Simulation summary

HfIrCuAl (F$\bar{4}$3m) was studied in r2SCAN+SOC, where its unit cell volume (Z = 4) equals 244.1 Å³.